Simulation summary

| crystal | space group | system | method | remark | photon energy at α = 1 × 10⁴ cm⁻¹ [eV] |
|---|---|---|---|---|---|
| InSbO4 | Cmmm | - | r²SCAN+rVV10 with independent particles and HSE06's gap, where absorption reaches 1 per μm | 0.77 eV above the gap | 3.32 |
| GeSiB<sub>2</sub>As<sub>4</sub>O<sub>13</sub> | P1 | gap: HSE06, wavelength: 589, thickness: 500 | r²SCAN with independent particles and HSE06's gap, where absorption reaches 1 per μm | - | 5.83 |
| Pr<sub>2</sub>Cs<sub>4</sub>Se<sub>3</sub>S<sub>4</sub> | P2 | gap: HSE06, wavelength: 589, thickness: 500 | r²SCAN with independent particles and HSE06's gap, where absorption reaches 1 per μm | by direct transitions alone, 0.21 eV above the indirect gap | 2.07 |
| CdK<sub>4</sub>P<sub>2</sub> | R-3m | - | r²SCAN with independent particles and HSE06's gap, where absorption reaches 1 per μm | by direct transitions alone, 0.67 eV above the indirect gap | 2.11 |
| WGd<sub>6</sub>O<sub>12</sub> | R-3 | - | an independent-particle absorption spectrum (r²SCAN, shifted to HSE06's gap) | by direct transitions alone, 0.07 eV above the indirect gap | 4.47 |
| MgSb2O6 | P42/mnm | - | r²SCAN with independent particles and HSE06's gap, where absorption reaches 1 per μm | 0.77 eV above the gap | 3.97 |
| Tb4O4S3 | Amm2 | gap: own, wavelength: 589, thickness: 500 | r²SCAN with independent particles and r²SCANh's gap, where absorption reaches 1 per μm | 0.62 eV above the gap | 3.72 |